Calculated properties

r²SCAN+rVV10 run on C15H9NO2 [#2] finished: NN C–H separation = 1.08 Å, NN C–O separation = 1.22 Å, NN C–N separation = 1.30 Å, C–C nearest-neighbor distance = 1.38 Å
r²SCAN+rVV10 run on C10H14CuIS2 [#12] finished: NN C–H separation = 1.08 Å, C–C nearest-neighbor distance = 1.39 Å, NN C–S separation = 1.78 Å, NN Cu–S separation = 2.28 Å, NN Cu–I separation = 2.64 Å